Simulation summary

RuSbSc<sub>4</sub> [P2<sub>1</sub>/m, no. 11] by r2SCAN -> magnetic moment 0.00 μB/formula unit
O<sub>5</sub>VW [Pnma, no. 62] by PBE+U (remark: other calculations of this phase find no net moment) -> magnetic moment 1.00 μB/formula unit
KMoO<sub>6</sub>V [Cc, no. 9] by PBEsol -> magnetic moment 0.00 μB/formula unit
Co<sub>2</sub>IrTi<sub>3</sub> [P-3m1, no. 164] by TASK -> magnetic moment 2.63 μB/formula unit
InLa<sub>3</sub>Te<sub>6</sub> [Cmc2<sub>1</sub>, no. 36] by r2SCAN -> magnetic moment 0.00 μB/formula unit
Cl<sub>6</sub>OsTl [R-3m, no. 166] by LDA -> magnetic moment 0.00 μB/formula unit
Dy<sub>14</sub>Pb<sub>3</sub>S<sub>24</sub> [C2, no. 5] by HSE06 (remark: 4f moments left out) -> magnetic moment 0.00 μB/formula unit
B19 TiAu [Pmma] by PBEsol (remark: other calculations of this phase find no net moment) -> magnetic moment 0.50 μB/formula unit
S<sub>3</sub>Th<sub>2</sub> [Pnma, no. 62] by B3LYP -> magnetic moment 0.00 μB/formula unit
A15 Cr3Ga [Pm-3n] by PBEsol -> magnetic moment 0.00 μB/formula unit
CrTiV<sub>6</sub> [Pm-3, no. 200] by r2SCAN -> magnetic moment 0.09 μB/formula unit
half-Heusler HoPtSb by PBEsol (remark: other calculations of this phase find no net moment) -> magnetic moment 3.78 μB/formula unit